Task: estimate the r2SCAN+U result for CoPt2O6 (P-31m, trigonal) (600 K) (remark: metallic, and in good metals electrons carry most of the heat; the lattice part leaves out scattering by electrons, so may be too high).
Answer: intragrain lattice thermal conductivity along a for a grain size of 100 nm 9.0 W/mK, grain-interior phonon thermal conductivity parallel to b at 100 nm grain size 9.0 W/mK and c-axis lattice thermal conductivity of a single 100 nm grain 3.3 W/mK

Task: estimate the r2SCAN+U result for SrFeRuO6 (P312, trigonal) (300 K).
Answer: intragrain lattice thermal conductivity along a for a grain size of 100 nm 6.6 W/mK, grain-interior phonon thermal conductivity parallel to b at 100 nm grain size 6.6 W/mK and c-axis lattice thermal conductivity of a single 100 nm grain 3.0 W/mK

Q: What does r²SCAN give for ScNbCo2Bi2 (Pmn21, orthorhombic) (600 K)?
A: The intragrain lattice thermal conductivity along a for a grain size of 100 nm is 3.8 W/mK, the grain-interior phonon thermal conductivity parallel to b at 100 nm grain size is 3.3 W/mK and the c-axis lattice thermal conductivity of a single 100 nm grain is 4.2 W/mK.

Q: What does r2SCAN+rVV10 give for ZnGaSnSb3 (Imm2, orthorhombic) (300 K)?
A: The intragrain lattice thermal conductivity along a for a grain size of 100 nm is 6.5 W/mK, the grain-interior phonon thermal conductivity parallel to b at 100 nm grain size is 6.3 W/mK and the c-axis lattice thermal conductivity of a single 100 nm grain is 3.5 W/mK.